| compound | symmetry | method | maximum local magnetic moment [μ_B] | saturation magnetization [T] |
|---|---|---|---|---|
| Cs2RuI6 | I4/mmm | r2SCAN+rVV10 | 1.47 | 0.00 |